DFT results

Crystal & Symmetry & System & Functional & Isochoric heat capacity [MJ/(m³ K)] \\
\hline
Nd2CuS2O14Te2 & P-1 & T/K = 600 & DFT-r2SCAN & 2.61 \\
NaBS2O8 & P2/c & at 300 K & DFT-r2SCAN & 1.94 \\